Task: estimate the VASP (PBE, initial state) result for F–Si–NH–Si–OCH3 dimers.
Answer: N 1s shift -0.26 eV and Si 2p shift of the right atom 0.50 eV